First-principles data

Compound & Space group & Theory & Result \\
\hline
Fe$_3$Co$_2$Rh & P4/mmm, #123 & r2SCAN+rVV10 & unit-cell volume 71.94 Å³; number of formula units Z 1; volume per atom 11.99 Å³ \\
Ba$_2$LaNi$_3$O$_7$ & Pmmm, #47 & r²SCAN & unit-cell volume (13 atoms) 178.2 Å³ \\
molybdenum & Im-3m, #229 & r²SCAN & unit-cell volume (2 atoms) 31.38 Å³ \\
CsNaCd$_2$Sb$_2$ & P-3m1, #164 & WC & unit-cell volume 188.6 Å³; number of formula units Z 1; volume per atom 31.43 Å³ \\
MgZr$_3$Si$_4$ & Imm2, #44 & WC & unit-cell volume (16 atoms) 281.3 Å³ \\
Ta$_2$MnOs & P4/mmm, #123 & MACE-MPA-0 (machine-learned potential) & unit-cell volume (Z = 1) 60.58 Å³; volume per atom 15.15 Å³ \\
HfZrInAl & P4mm, #99 & r2SCAN+SOC & unit-cell volume 80.93 Å³; number of atoms in the cell 4; volume per atom 20.23 Å³ \\
BeZnSi$_2$P$_4$ & I-4, #82 & r²SCAN & unit-cell volume 284.5 Å³; number of formula units Z 2 \\